Calculated properties

compound  space group  functional  remark  result
InScTe3  Cmc21  r²SCAN+rVV10  -  cell volume V (20 atoms) 660.2 Å³
In4As3P  P-43m  r²SCAN+rVV10  -  unit cell volume 219.6 Å³; number of formula units Z 1
Pb4SnS4Te  I4mm  DFT-PBEsol  -  unit-cell volume 553.7 Å³; number of formula units Z 2
Sn4Au4EuSr  P4mm  DFT-PBEsol  -  unit cell volume 241.8 Å³; number of formula units Z 1
Cu9NiPt2  Cmmm  DFT-PBEsol  -  unit cell volume 286.1 Å³; number of formula units Z 2
Al4P3As  R-3m  SCAN+rVV10  -  unit-cell volume (hexagonal axes) 394.8 Å³; number of formula units Z 3
CsHg4As3  P4/mmm  PET-MAD-S 1.6 (machine-learned potential)  -  conventional cell volume 231.3 Å³; number of atoms in the cell 8
SnSi2  P-3m1  PW91  -  unit cell volume (6 atoms) 149.4 Å³
palladium triphosphide (PdP3)  Im-3  DFT-r2SCAN  -  unit cell volume 547.5 Å³; number of formula units Z 8
ZnNi2As  P21/c  DFT-r2SCAN  -  volume of the conventional unit cell (Z = 4) 212.0 Å³; volume per atom 13.25 Å³
Li4LuLa3O4  I4mm  SevenNet-l3i5 (machine-learned potential)  doubtful: it relaxed to a cell whose proportions differ from the given one's by over 8%  unit-cell volume (Z = 2) 622.3 Å³
CsI  Fm-3m  MACE-MPA-0 (machine-learned potential)  -  unit cell volume 465.2 Å³; number of formula units Z 4